With r2SCAN+rVV10, we obtain for Ba3Os2O7 (barium osmium oxide) (I4/mmm) a mass per unit volume of 8.73 g/cm³, a decomposition energy ΔE_d (compound minus competing phases) of 61 meV per atom, an atomization energy per atom of 5.82 eV atom⁻¹ and a density of states at the Fermi level of 0.20 per eV per atom.